First-principles data

- cubic ZnCo₃N (Pm3̄m, cubic): DFT (r2SCAN) unit cell volume (Z = 1) 51.45 Å³